Q: What does r2SCAN+rVV10 give for NaW$_3$Se$_3$ [P6$_3$/m, hexagonal]?
A: The unit cell volume (14 atoms) is 293.2 Å³ and the volume per atom is 20.94 Å³.

Task: estimate the GGA-PBEsol result for EuRhPdAl$_9$ [P-6m2, hexagonal].
Answer: cell volume V 220.3 Å³ and number of atoms in the cell 12

Task: estimate the r²SCAN result for IrSi2 [P4/mmm].
Answer: cell volume 45.12 Å³ and number of atoms in the cell 3

Task: estimate the r2SCAN+rVV10 result for CuI$_3$ [Cm, monoclinic].
Answer: unit cell volume 269.4 Å³ and number of atoms in the cell 8